First-principles data

1. F8PdZn2 [C2/m]: r2SCAN volume of the unit cell (Z = 2) 260.5 Å³, volume per atom 11.84 Å³